crystal	symmetry	system	theory	remark	result
rhombohedral BaHf(BO3)2	R-3c, No. 167	oxygen self-interstitial	r²SCAN with HSE06 band edges	further charges may be stable	no-phonon line energy for electron trapping by the defect in charge state 0 4.40 eV; relaxation energy for electron capture in charge state 0 4.40 eV
Li4InAsO6	C2	Cr on Li's site, site 2a at 0 0.67 0	r²SCAN with HSE06 band edges	-	ZPL (h⁺ capture at q = +1) 3.32 eV; reorganisation energy λ for hole capture by a centre of charge +1 1.29 eV; avg. phonon energy (h⁺ capture at q = +1) 66 meV; lower-bound estimate of the Huang–Rhys parameter S for hole trapping in charge state +1 19.7; classical energy barrier for hole capture by multiphonon emission at charge +1 0.79 eV; emission maximum assuming radiative hole capture by a center of charge +1 2.02 eV
Mg3ZnO4	Cmmm	N on O's site, site 4h at 0.25 0 0.5	r²SCAN with HSE06 band edges	-	no-phonon line energy for electron trapping by the defect in charge state 0 3.09 eV; average phonon energy for electron capture in charge state 0 66 meV; emission maximum assuming radiative electron capture by a center of charge 0 1.96 eV
orthorhombic Be2PN3	Cmc21, No. 36	scandium replacing beryllium	r²SCAN with HSE06 band edges	further charges may be stable	ZPL (h⁺ capture at q = -1) 5.09 eV; reorganisation energy λ for hole capture by a centre of charge -1 1.75 eV; avg. phonon energy (h⁺ capture at q = -1) 78 meV; lower-bound estimate of the Huang–Rhys parameter S for hole trapping in charge state -1 22.5; classical energy barrier for hole capture by multiphonon emission at charge -1 1.60 eV; emission maximum assuming radiative hole capture by a center of charge -1 3.34 eV